{"formula": "Y5CoAg2", "sg": "Pbam", "xc": "DFT-r2SCAN", "volume of the conventional unit cell (16 atoms) [Å³]": 415.8, "volume per atom [Å³]": 25.99}
{"formula": "NaLuMo2O8", "sg": "I-4, no. 82", "xc": "DFT-r2SCAN", "volume of the conventional unit cell (24 atoms) [Å³]": 293.8}
{"formula": "NbO2", "sg": "I41/amd, no. 141", "xc": "DFT-PBE", "volume of the conventional unit cell (12 atoms) [Å³]": 144.4}
{"formula": "SrInGe", "sg": "C2/m, no. 12", "xc": "SevenNet-0 (machine-learned potential)", "volume of the conventional unit cell [Å³]": 334.4, "number of atoms in the cell": 12}
{"formula": "ZrTiGe4", "sg": "Amm2, no. 38", "xc": "DFT-PBEsol", "volume of the conventional unit cell [Å³]": 200.7, "number of formula units Z": 2}
{"formula": "TaW2Ti4Mo2", "sg": "C2/m", "xc": "MACE-MPA-0 (machine-learned potential)", "volume of the conventional unit cell (Z = 2) [Å³]": 295.9}
{"formula": "Ca3(BO3)P", "sg": "P63/mmc, no. 194", "xc": "r²SCAN+rVV10", "volume of the conventional unit cell (Z = 2) [Å³]": 259.7}
{"formula": "YSc2InN4", "sg": "I4/mmm, no. 139", "xc": "PET-MAD-S 1.6 (machine-learned potential)", "volume of the conventional unit cell [Å³]": 201.3, "number of formula units Z": 2}
{"formula": "CdMgZn2O4", "sg": "Amm2, no. 38", "xc": "MACE-MPA-0 (machine-learned potential)", "volume of the conventional unit cell [Å³]": 225.1, "number of formula units Z": 2}
{"formula": "YPtSbO6", "sg": "P-31c, no. 163", "xc": "DFT-r2SCAN", "volume of the conventional unit cell [Å³]": 229.5, "number of atoms in the cell": 18}
{"formula": "Pb4Hg4S7Se", "sg": "P3m1", "xc": "MACE-MPA-0 (machine-learned potential)", "volume of the conventional unit cell [Å³]": 513.6, "number of formula units Z": 1}
{"formula": "CuInAg", "sg": "I4mm, no. 107", "xc": "rev-vdW-DF2", "volume of the conventional unit cell [Å³]": 102.7, "number of formula units Z": 2}
{"formula": "Ga3AlP3Sb", "sg": "Cm", "xc": "GFN1-xTB (tight binding)", "volume of the conventional unit cell [Å³]": 374.6, "number of formula units Z": 2}
{"formula": "ZnGa6SnN8", "sg": "P-42m, no. 111", "xc": "DFT-PBEsol", "volume of the conventional unit cell [Å³]": 190.2, "number of formula units Z": 1, "volume per atom [Å³]": 11.89}
{"formula": "MnFeAl4N6", "sg": "R3m, no. 160", "xc": "DFT-PBEsol", "volume of the conventional unit cell (hexagonal axes, 36 atoms) [Å³]": 364.3}
{"formula": "MgAs2O6", "sg": "C2/m, no. 12", "xc": "DFT-r2SCAN", "volume of the conventional unit cell [Å³]": 221.7, "number of formula units Z": 2, "volume per atom [Å³]": 12.32}